{"compound": "rhombohedral Cs2O12Pa3U", "space_group": "R-3m", "method": "r2SCAN", "energy above hull [meV/atom]": 70, "cohesive energy [eV/atom]": 6.62, "states at Fermi level [per eV per atom]": 0.53, "unenhanced Sommerfeld coefficient [mJ/(mol K²)]": 22.5, "density [g/cm³]": 6.32, "formation energy with spin-orbit coupling [eV/atom]": -3.325}
{"compound": "half-Heusler IrNbSn", "method": "r2SCAN", "isochoric heat capacity (50 K) [J/(mol K)]": 18.9, "isochoric heat capacity (100 K) [J/(mol K)]": 47.1, "isochoric heat capacity (200 K) [J/(mol K)]": 66.0, "isochoric heat capacity (298 K) [J/(mol K)]": 70.5, "isochoric heat capacity (600 K) [J/(mol K)]": 73.8, "isochoric heat capacity (1000 K) [J/(mol K)]": 74.4}
{"compound": "monoclinic Cr2W5", "space_group": "C2/m", "method": "PBEsol+DMFT", "electronic heat capacity coefficient γ [mJ/(mol K²)]": 9.814}
{"compound": "orthorhombic BaIr2O5", "space_group": "Imma", "method": "PET-OMat, harmonic, at constant volume, on a structure that the potential relaxed and DFT didn't", "harmonic heat capacity at 298 K by a learned potential [J/(mol K)]": 159.2}
{"compound": "tetragonal Ag2InY3", "space_group": "P4/mmm", "method": "r2SCAN", "energy above hull [meV/atom]": 11, "cohesive energy [eV/atom]": 3.84, "states at Fermi level [per eV per atom]": 0.70, "unenhanced Sommerfeld coefficient [mJ/(mol K²)]": 9.84, "density [g/cm³]": 6.68}
{"compound": "cubic AlCaNi4", "space_group": "F-43m", "method": "PBEsol+DMFT", "electronic heat capacity coefficient γ [mJ/(mol K²)]": 14.868}
{"compound": "orthorhombic BLaNi", "space_group": "Cmce", "method": "PET-MAD, harmonic, on a structure that the potential relaxed and DFT didn't", "ratio of the lowest phonon gap's upper edge to its lower (1 if there is no gap) by a learned potential": 1.08, "zero-point energy by a learned potential [meV per atom]": 44.1, "vibrational entropy at 298 K by a learned potential [J/(mol K)]": 91.8}
{"compound": "CoTi2Te4", "space_group": "C2/m", "method": "PBEsol+DMFT", "electronic heat capacity coefficient γ [mJ/(mol K²)]": 21.756}
{"compound": "CaLaAsSe", "space_group": "R3m", "method": "r2SCAN+rVV10", "isochoric heat capacity (50 K) [J/(mol K)]": 35.2, "isochoric heat capacity (100 K) [J/(mol K)]": 72.0, "isochoric heat capacity (200 K) [J/(mol K)]": 91.6, "isochoric heat capacity (298 K) [J/(mol K)]": 96.0, "isochoric heat capacity (600 K) [J/(mol K)]": 98.8, "isochoric heat capacity (1000 K) [J/(mol K)]": 99.6}
{"compound": "monoclinic Ag2HgS2Se2Sn", "space_group": "C2", "method": "r2SCAN+rVV10", "isochoric heat capacity (50 K) [J/(mol K)]": 90.4, "isochoric heat capacity (100 K) [J/(mol K)]": 140.8, "isochoric heat capacity (200 K) [J/(mol K)]": 178.4, "isochoric heat capacity (298 K) [J/(mol K)]": 189.6, "isochoric heat capacity (600 K) [J/(mol K)]": 196.8, "isochoric heat capacity (1000 K) [J/(mol K)]": 198.4}
{"compound": "orthorhombic AlAsO6Zn2", "space_group": "Aem2", "method": "PET-MAD, harmonic, at constant volume, on a structure that the potential relaxed and DFT didn't", "harmonic heat capacity at 298 K by a learned potential [J/(mol K)]": 182}
{"compound": "tetragonal CaRu2Sc3", "space_group": "P4/mmm", "method": "r2SCAN", "energy above hull [meV/atom]": 62, "cohesive energy [eV/atom]": 4.87, "states at Fermi level [per eV per atom]": 0.54, "unenhanced Sommerfeld coefficient [mJ/(mol K²)]": 7.68, "density [g/cm³]": 4.92}
{"compound": "PdPt3Ag", "space_group": "C2/c", "method": "PBEsol+DMFT", "electronic heat capacity coefficient γ [mJ/(mol K²)]": 19.330}
{"compound": "tetragonal Bi2Pd9Pt", "space_group": "P4/mmm", "method": "r2SCAN", "energy above hull [meV/atom]": 22, "cohesive energy [eV/atom]": 4.09, "states at Fermi level [per eV per atom]": 0.63, "unenhanced Sommerfeld coefficient [mJ/(mol K²)]": 17.9, "density [g/cm³]": 13.22, "formation energy with spin-orbit coupling [eV/atom]": -0.127}
{"compound": "tetragonal AlCuIrRu (110) surface", "space_group": "P4mm", "system": "6.1 Å film", "method": "PBEsol+DMFT", "electronic heat capacity coefficient γ [mJ/(mol K²)]": 10.764}
{"compound": "monoclinic Nb2PdSi2", "space_group": "C2/m", "method": "r2SCAN", "energy above hull [meV/atom]": 38, "cohesive energy [eV/atom]": 5.92, "states at Fermi level [per eV per atom]": 0.20, "unenhanced Sommerfeld coefficient [mJ/(mol K²)]": 2.40, "density [g/cm³]": 7.53}
{"compound": "YScZn6", "space_group": "P4/mmm", "method": "r2SCAN", "energy above hull [meV/atom]": 81, "cohesive energy [eV/atom]": 2.43, "states at Fermi level [per eV per atom]": 0.30, "unenhanced Sommerfeld coefficient [mJ/(mol K²)]": 5.60, "density [g/cm³]": 6.55}
{"compound": "BaZnInBi2", "space_group": "C2/m", "method": "r2SCAN+rVV10", "energy above hull [meV/atom]": 120, "cohesive energy [eV/atom]": 2.73, "states at Fermi level [per eV per atom]": 0.26, "unenhanced Sommerfeld coefficient [mJ/(mol K²)]": 3.00, "density [g/cm³]": 7.39, "formation energy with spin-orbit coupling [eV/atom]": -0.396}
{"compound": "tetragonal AgAuZr4", "space_group": "P4/mmm", "method": "r2SCAN", "energy above hull [meV/atom]": 16, "cohesive energy [eV/atom]": 5.12, "states at Fermi level [per eV per atom]": 0.47, "unenhanced Sommerfeld coefficient [mJ/(mol K²)]": 6.60, "density [g/cm³]": 8.73, "formation energy with spin-orbit coupling [eV/atom]": -0.285}
{"compound": "triclinic SSn", "space_group": "P-1", "lab value": "SSn (Pnma): heat capacity = 49 J/(mol K) (298 K)", "method": "r2SCAN+rVV10", "isochoric heat capacity (50 K) [J/(mol K)]": 20.0, "isochoric heat capacity (100 K) [J/(mol K)]": 34.6, "isochoric heat capacity (200 K) [J/(mol K)]": 44.8, "isochoric heat capacity (298 K) [J/(mol K)]": 47.4, "isochoric heat capacity (600 K) [J/(mol K)]": 49.2, "isochoric heat capacity (1000 K) [J/(mol K)]": 49.6}
{"compound": "hexagonal Cu2LaNi3", "space_group": "P6/mmm", "method": "r2SCAN, harmonic", "ratio of the lowest phonon gap's upper edge to its lower (1 if there is no gap) by r2SCAN": 1, "zero-point energy by r2SCAN [meV per atom]": 30.1, "vibrational entropy at 298 K by r2SCAN [J/(mol K)]": 205.2}
{"compound": "monoclinic NbO4Y", "space_group": "P2/c", "method": "r2SCAN", "isochoric heat capacity (50 K) [J/(mol K)]": 12.6, "isochoric heat capacity (100 K) [J/(mol K)]": 43.8, "isochoric heat capacity (200 K) [J/(mol K)]": 89.4, "isochoric heat capacity (298 K) [J/(mol K)]": 112.8, "isochoric heat capacity (600 K) [J/(mol K)]": 138.0, "isochoric heat capacity (1000 K) [J/(mol K)]": 145.2}
{"compound": "orthorhombic GaNb", "space_group": "Cmcm", "system": "-1% biaxial strain in the (010) plane", "method": "PBEsol+DMFT", "electronic heat capacity coefficient γ [mJ/(mol K²)]": 1.284}
{"compound": "tetragonal BCaNi2Rh", "space_group": "P4/mmm", "method": "r2SCAN", "energy above hull [meV/atom]": 73, "cohesive energy [eV/atom]": 4.96, "states at Fermi level [per eV per atom]": 0.10, "unenhanced Sommerfeld coefficient [mJ/(mol K²)]": 1.20, "density [g/cm³]": 6.88}